First-principles data

At the r²SCAN level, zinc oxide (F-43m) shows a 11 component of the elastic stiffness tensor in Voigt notation of 176 GPa, a 12 component of the elastic stiffness tensor in Voigt notation of 137 GPa and a 44 component of the elastic stiffness tensor in Voigt notation of 67.0 GPa.
According to r²SCAN, AuMn5S8 (F-43m) has a volume magnetization μ0M of 0.44 T and a degree of spin polarisation at the Fermi energy of 100 %.
At the r2SCAN with spin–orbit coupling level, electrons in Ba4PdO6 (R-3c) shows a Seebeck coefficient (1e+18 cm⁻³ doping, 900 K) of -813 μV K⁻¹, a Seebeck coefficient (1e+19 cm⁻³ doping, 900 K) of -618 μV K⁻¹, a Seebeck coefficient (1e+20 cm⁻³ doping, 900 K) of -419 μV K⁻¹ and a Seebeck coefficient (1e+21 cm⁻³ doping, 900 K) of -217 μV K⁻¹.
At the r²SCAN level, Ca2NiRhGe2 (P-4m2) shows a volume magnetization μ0M of 0.086 T and a degree of spin polarisation at the Fermi energy of 12 %.
At the r²SCAN level, Y7Mg2Co2 (Imm2) shows an Y 4d PDOS per atom integrated over occupied states of 2.2, a centre of gravity of the occupied Y 4d states with respect to the Fermi energy of -1.31 eV, a Co 3d PDOS per atom integrated over occupied states of 7.9 and a centre of gravity of the occupied Co 3d states with respect to the Fermi energy of -1.91 eV.
According to EV93, CaGa4O7 (C2/c) (uniaxial strain ε = +1% along [010]) has a CBM effective mass of 0.39 m0.
According to r²SCAN, AsRhZr(013) surface (Pnma) has a vacuum work function of 3.94 eV.
At the HSEsol level, HZO (Pmmn) (strained +2.25% in shear between [010] and [100]) shows a calculated band gap of 5.76 eV.
According to r2SCAN with HSE06 band edges, a Ti interstitial in alpha-PbO2-type titanium dioxide (remark: further charges may be stable) has a ZPL for capture of a valence-band hole (initial charge state +3) of 3.03 eV, a reorganization energy for hole capture by the q = +3 defect of 0.63 eV, a photoluminescence peak energy for radiative recombination of a valence-band hole with the defect in charge state +3 of 2.39 eV and a FWHM at 300 K of the luminescence from hole capture by a centre of charge +3 of 0.55 eV.
According to r²SCAN, CoHf3Ni2 (P4/mmm) has a ΔEf of -0.39 eV/atom.
At the r²SCAN level, HfTe (P4/nmm) shows a r2SCAN electron-phonon resistivity at 300 K in the lowest-resistivity direction of 71.20 μΩ cm, a ratio of the largest to the smallest principal resistivity calculated with r2SCAN of 2.07, a phonon contribution to the resistivity at 77 K (Ziman formula, r2SCAN meta-GGA) of 17.46 μΩ cm, a phonon-limited (1/ρ)(dρ/dT) at T = 300 K from r2SCAN of 0.346 % per K, a Drude momentum relaxation time at T = 300 K calculated with r²SCAN of 8.9 fs and a ħω_p (r²SCAN) of 2.53 eV.
According to r²SCAN, Gd7O12Y (I212121) (remark: without LO-TO splitting) has an ω_max(Γ) of 571 1/cm.
At the HSE level, RbCrIO6 (C2) shows a calculated direct gap Eg^dir of 2.97 eV and a calculated fundamental gap including spin–orbit effects of 2.95 eV.
At the HSE level, GeP3SbSiZn2 (P1) (constrained to the Zn2SnSiSbP3 lattice) shows a calculated band gap of 1.36 eV.
According to a dielectric-dependent hybrid with spin–orbit coupling, the β-(Al0.25Ga0.75)2O3–β-AlGaO3 heterointerface, (010) orientation, at the in-plane lattice constant of β-AlGaO3 has a ΔEc (second layer relative to the first layer) of 0.645 eV, a calculated band gap Eg of the first layer of 5.67 eV and a calculated band gap Eg of the second layer of 6.41 eV.
At the r2SCAN with spin–orbit coupling level, electrons as charge carriers in Pt2RbSe3 (R-3m) (remark: The undoped crystal's own electrons and holes change the coefficient by 10 μV/K or more up to 10¹⁸ per cm³ at 900 K, and the second set's often at heavier doping and lower temperature too. Those values hang on the gap, and on giving electrons and holes the same relaxation time. r2SCAN usually makes a gap too narrow. HSE06 gives these bands a gap of 1.53 eV) shows a Seebeck coefficient (1e+18 cm⁻³ doping, 300 K) of -483 μV K⁻¹, a Seebeck coefficient (1e+19 cm⁻³ doping, 300 K) of -288 μV K⁻¹, a Seebeck coefficient (1e+20 cm⁻³ doping, 300 K) of -118 μV K⁻¹ and a Seebeck coefficient (1e+21 cm⁻³ doping, 300 K) of -31 μV K⁻¹.
At the r²SCAN level, Al3Ge2IrMg3 (P-62m) shows a mean Bader effective charge QB of Mg of 1.61 e, a mean Bader effective charge QB of Ir of -4.59 e, a mean Bader effective charge QB of Al of 1.64 e and a mean Bader effective charge QB of Ge of -2.59 e.
According to r2SCAN+rVV10, non-crystalline Sb-Se-Te (35 at.% Se and 30 at.% Te, balance Sb) (remark: a learned potential made the glass) has a static dielectric constant of 39.4.
According to r²SCAN, Al14Ca11O32 (C2) has a B/G of 1.92, a longitudinal wave speed cL of 8.05 km/s, a transverse sound velocity of 4.47 km/s, a mean sound speed of 4.97 km/s, a θ_Debye of 599 K and a κ_min of 1.5 W/m·K.
At the r2SCAN+rVV10 level, HfPd (P4/nmm) (ε_biax = +1.5% in the (110) plane) (remark: doubtful) shows an average vF of 2.494 10⁵ m/s.
At the r²SCAN level, Li7NbO6 (R3) shows a calculated band gap of 4.27 eV.
According to GGA-PBEsol, BaSrTe2(11-20) surface (R3m) (9.4 Å thick film) has a VBM depth below vacuum of 4.23 eV.
At the r2SCAN+U shifted to the HSE06 gap level, CaFeO12P3Ti (R3c) shows a refractive index at 589 nm (E ⊥ c) of 1.81 and a refractive index nc at 589 nm of 1.83.
At the r²SCAN level, Hf2K3LiS6 (C2/m) shows a mean Bader effective charge QB of K of 0.80 e, a mean Bader effective charge QB of Li of 0.91 e, a mean Bader effective charge QB of Hf of 2.29 e and a mean Bader effective charge QB of S of -1.32 e.